First-principles data

| Compound | Symmetry | System | Method | Remark | E$_{vac}$ − E$_{F}$ [eV] |
|---|---|---|---|---|---|
| (210) V$_{5}$Si$_{3}$ surface | I4/mcm, No. 140 | - | PBEsol | - | 4.37 |
| La3FeSiS7 | P63 | (10-11) surface, ending in half a plane of S over LaS | r2SCAN | - | 4.32 |
| (10$\bar{1}$) MgSc$_{5}$N$_{6}$ surface | C2/m, No. 12 | MgSc$_{5}$N$_{6}$-terminated, with MgSc$_{5}$N$_{6}$ beneath | r2SCAN | - | 4.56 |
| (110) NbW$_{3}$ surface | Fm$\bar{3}$m, No. 225 | - | r2SCAN+rVV10 | - | 4.80 |
| (010) Ca$_{2}$PdPtZn surface | Imm2, No. 44 | Ca-terminated, with PdPtZn beneath | r2SCAN | - | 2.32 |
| (110) Pd$_{3}$AuZn$_{4}$ surface | P4/mmm, No. 123 | 10.2 Å slab | BEEF-vdW | - | 4.76 |
| (111) SrZnSn$_{2}$ surface | Cmcm, No. 63 | - | r2SCAN | - | 3.64 |
| (10$\bar{1}$0) Hf$_{2}$GaC surface | P6$_{3}$/mmc, No. 194 | - | r2SCAN+rVV10 | - | 3.86 |
| (10$\bar{1}$0) ScCo$_{6}$Ge$_{4}$ surface | P$\bar{6}$m2, No. 187 | Sc-terminated, with Co beneath | r2SCAN | - | 3.48 |
| (100) BaAu$_{2}$GaSi surface | P4/nmm, No. 129 | 6.8 Å slab | r2SCAN+SOC | - | 3.45 |
| (110) EuCu$_{4}$Al$_{8}$ surface | I4/mmm, No. 139 | terminated by half a layer of EuCu$_{2}$, with 2 Al beneath | r2SCAN | - | 3.26 |
| (112) Mn$_{2}$Co$_{2}$Ni$_{2}$SnGe surface | P$\bar{4}$m2, No. 115 | - | r2SCAN | - | 4.56 |
| AgNiO$_{2}$ | - | (001)-oriented film, ≈7-Å-thick layer with the outermost Ag substituted by Au, indices in the ordered crystal's lattice basis | r2SCAN | - | 5.49 |
| UWC2 | Pnma | (012) surface | r2SCAN | - | 2.93 |
| (100) Zr$_{3}$C$_{2}$ surface | Fddd, No. 70 | - | r2SCAN | - | 3.41 |
| (100) CsCl-type YAu surface | - | Au-terminated, with Y beneath | r2SCAN | - | 4.38 |
| (100) BaIrGe surface | P4/nmm, No. 129 | 6.3 Å slab | PBEsol | - | 2.47 |
| (311) L12 NbIr$_{3}$ surface | - | 5.9 Å slab | PBEsol | - | 4.68 |
| (001) Hf$_{2}$Ag surface | I4/mmm, No. 139 | terminated by half a layer of Ag, with Hf beneath | r2SCAN | - | 4.18 |
| (201) SrAu$_{3}$Ge surface | P4/nmm, No. 129 | - | r2SCAN | - | 3.77 |
| (11$\bar{2}$0) CoAl$_{6}$Si$_{2}$ surface | P$\bar{6}$2m, No. 189 | Al-terminated, with 2 Al beneath | r2SCAN | - | 4.75 |
| (110) Co$_{5}$Ga surface | C2/m, No. 12 | Co-terminated, with Co, Co, Co and Co beneath | r2SCAN | - | 4.47 |
| Au6AgIn3 | P21/m | (010) surface, 4.6 Å film | optB86b-vdW | - | 4.63 |
| (10$\bar{1}$1) Zr$_{3}$Ru$_{4}$In surface | R$\bar{3}$m, No. 166 | Ru-terminated, with Zr, Ru, Zr, Ru and Zr beneath | r2SCAN | - | 3.65 |
| Fe2AlSi | Pm-3m | (110) surface, ending in Fe2AlSi over Fe2AlSi | r2SCAN | - | 4.70 |
| (100) Sr$_{2}$Pd surface | I4/mcm, No. 140 | 7.4 Å slab | SCAN+rVV10 | - | 2.62 |
| (110) Au$_{4}$Al$_{3}$ surface | I4/mmm, No. 139 | 12.2 Å slab | SCAN+rVV10 | - | 4.90 |
| (001) MgAg$_{3}$Zn$_{4}$ surface | Immm, No. 71 | terminated by half a layer of Zn, with AgZn beneath | r2SCAN | - | 4.09 |
| (110) Heusler Ni$_{2}$TiIn surface | - | Ni$_{2}$TiIn-terminated, with Ni$_{2}$TiIn beneath | r2SCAN | - | 4.40 |
| (001) Sc$_{5}$SbSe$_{5}$ surface | C2/m, No. 12 | Se-terminated, with Sc and Se beneath | r2SCAN | - | 4.83 |
| (100) Ni$_{7}$Al surface | I4/mmm, No. 139 | 8.7 Å slab | HSE06 | doubtful: the cells may be in different spin or electronic states, so their differences needn't come from the stated change | 4.32 |
| (10$\bar{1}$0) Dy$_{2}$Co$_{7}$B$_{3}$ surface | P6/mmm, No. 191 | Dy$_{4}$Co$_{4}$-terminated, with CoB$_{3}$ beneath | r2SCAN | - | 3.76 |